* BaRu2Ge2 (Fddd), at 3 GPa: r²SCAN maximum distance from Ba to its first-shell neighbors 3.682 Å, change in cell volume -2.800 %
* SrGeAs<sub>2</sub> (C2/c, monoclinic): r2SCAN+rVV10 n(Ge 4s) per atom summed over filled states 1.3, normalized first moment of the occupied Ge 4s projected density of states about the VBM -9.38 eV, n(Ge 4p) per atom summed over filled states 2.5, n(As 4s) per atom summed over filled states 1.7, normalized first moment of the occupied As 4s projected density of states about the VBM -10.31 eV, n(As 4p) per atom summed over filled states 4.0
* lead scandium tantalum oxide (P4/mmm, tetragonal), in the unit cell of Pb<sub>2</sub>AlTaO<sub>6</sub>: PBEsol calculated minimum direct band gap 1.622 eV
* TaW3 (Immm): r2SCAN, at 300 K with vibrations r2SCAN volume at 300 K including vibrational effects 16.40 A^3/atom
* IrZrBa (P4/nmm, tetragonal): r²SCAN density of states within about 0.2 eV of the Fermi energy 0.923 states/eV per atom, direction-averaged ω<sub>p</sub> 2.834 eV, ab-plane unscreened plasma frequency 3.011 eV, product of resistivity and electron mean free path, averaged over directions 19.62 10⁻¹⁶ Ω m², ρλ figure of merit for basal-plane transport 17.88 10⁻¹⁶ Ω m², product of resistivity and electron mean free path along the c direction 24.40 10⁻¹⁶ Ω m²
* Al<sub>2</sub>Ni<sub>4</sub>La<sub>3</sub> (C2/m, monoclinic): r²SCAN C<sub>11</sub> 101 GPa, C<sub>12</sub> 63.3 GPa, C<sub>13</sub> 68.0 GPa, C<sub>22</sub> 132 GPa, C<sub>23</sub> 62.2 GPa, C<sub>33</sub> 110 GPa
* SbSiTe₃ (R3̄, no. 148): r2SCAN+rVV10, quasi-harmonic to first order average linear CTE at 300 K (r2SCAN) 11.9 ×10⁻⁶ K⁻¹, r2SCAN average linear TEC in the range 300–1000 K 12.1 ×10⁻⁶ K⁻¹, Grüneisen γ (300 K, r²SCAN) 0.63, thermal pressure coefficient αK_T at 300 K calculated with r²SCAN 0.75 MPa/K
* CaBaGe (Pnma, orthorhombic): r²SCAN electron effective mass for density of states calculations 0.38 m0, effective density of states in the conduction band at 300 K 5.8e+18 cm^-3, gap to the next-higher conduction band 0.42 eV, hole effective mass m<sub>h</sub>* 0.97 m0, density-of-states mass m<sub>d</sub>* for holes 1.5 m0, effective valence band density of states (300 K) 4.5e+19 cm^-3